Simulation summary

## tetragonal Hf$_{3}$Ru$_{4}$Zn (P4/mmm)
DFT-r2SCAN results
enthalpy of formation: -0.66 eV per atom

## LiBaLaTe3 (Cmcm)
r2SCAN+rVV10 results
enthalpy of formation: -1.79 eV per atom

## tetragonal YbMnIrGe$_{2}$ (I$\bar{4}$m2)
DFT-r2SCAN results
enthalpy of formation: -0.68 eV per atom

## tetragonal YAgSe$_{2}$ (P$\bar{4}$2$_{1}$m)
DFT-HSE06 results
remark: doubtful: it includes the strain energy of another functional's geometry
enthalpy of formation: -1.44 eV per atom

## rhombohedral MgCr$_{2}$SnO$_{6}$ (R3)
DFT-r2SCAN results
enthalpy of formation: -2.34 eV per atom

## rhombohedral PbBi$_{2}$S$_{4}$ (R$\bar{3}$m)
rVV10 results
enthalpy of formation: -0.55 eV per atom

## NaGaGeSe3S (P1)
DFT-r2SCAN results
enthalpy of formation: -0.75 eV per atom

## Mg2CdS2Se (Cmc21)
DFT (LDA) results
remark: doubtful: it includes the strain energy of another functional's geometry
enthalpy of formation: -1.16 eV per atom

## tetragonal AgAuIn (I4mm)
DFT-r2SCAN results
enthalpy of formation: -0.13 eV per atom

## monoclinic YHfZrO$_{5}$Cl (P2$_{1}$/c)
r2SCAN+rVV10 results
enthalpy of formation: -3.70 eV per atom

## orthorhombic PrIrGe$_{2}$ (Immm)
DFT-r2SCAN results
enthalpy of formation: -0.85 eV per atom

## orthorhombic Pt$_{2}$AlO$_{6}$ (Pnnm)
DFT-r2SCAN results
enthalpy of formation: -1.28 eV per atom

## BaCe(PO4)2 (C2)
DFT-r2SCAN results
enthalpy of formation: -3.05 eV per atom

## Sr2TaN3 (Cmcm)
DFT-r2SCAN results
enthalpy of formation: -1.31 eV per atom

## Ba6PdPt (P-31c)
DFT-r2SCAN results
enthalpy of formation: -0.45 eV per atom

## trigonal Ba$_{4}$Sr$_{2}$Ir$_{3}$Ta$_{3}$O$_{18}$ (P$\bar{3}$m1)
DFT-r2SCAN results
enthalpy of formation: -2.67 eV per atom

## Ta3Ti3Ge2 (R-3), 2 + 2 superlattice
DFT-r2SCAN results
enthalpy of formation: -0.31 eV per atom

## Y3CuGa2Al3 (P-62m)
PET-OMAD-S (machine-learned potential) results
enthalpy of formation: -0.63 eV per atom

## trigonal ordered NbSe$_{1.5}$S$_{0.5}$ (P3m1)
r2SCAN+rVV10 results
enthalpy of formation: -1.06 eV per atom

## orthorhombic VFe$_{2}$Sn$_{3}$ (Cmmm)
TM results
remark: doubtful: it includes the strain energy of another functional's geometry
enthalpy of formation: -0.07 eV per atom

## hexagonal Sc$_{2}$N (P6$_{3}$mc)
r2SCAN+D3(BJ) results
enthalpy of formation: -1.48 eV per atom

## hexagonal Y$_{3}$NiAl$_{3}$Si$_{2}$ (P$\bar{6}$2m)
DFT-r2SCAN results
enthalpy of formation: -0.76 eV per atom

## hexagonal Li$_{3}$P
r2SCAN+rVV10 results
enthalpy of formation: -0.79 eV per atom

## Cu2HgSnTe2Se2 (Fmm2, orthorhombic)
DFT-HSE06 results
enthalpy of formation: -0.32 eV per atom

## orthorhombic ScVFe (Imma)
DFT-r2SCAN results
enthalpy of formation: -0.05 eV per atom

## MgTiCrO4 (P1), random alloy
r2SCAN+U results
enthalpy of formation: -2.87 eV per atom

## Zr3Al2C2 (R-3m)
DFT-r2SCAN results
enthalpy of formation: -0.64 eV per atom

## trigonal KMgBiI$_{6}$ (P312)
DFT-HSE06 results
enthalpy of formation: -1.06 eV per atom

## tetragonal CaLaPd$_{5}$P$_{2}$ (P4/mmm)
DFT-r2SCAN results
enthalpy of formation: -0.93 eV per atom

## hexagonal AgZn$_{3}$ (P6$_{3}$/mmc)
DFT-r2SCAN results
enthalpy of formation: -0.03 eV per atom

## alpha-Cr$_{5}$Al$_{8}$
DFT-r2SCAN results
enthalpy of formation: -0.05 eV per atom
expt.: formation enthalpy -0.157 eV/atom (γ2)

## monoclinic Au$_{4}$In$_{3}$Sn$_{3}$ (P2/c)
DFT (LDA) results
remark: doubtful: it includes the strain energy of another functional's geometry
enthalpy of formation: -0.06 eV per atom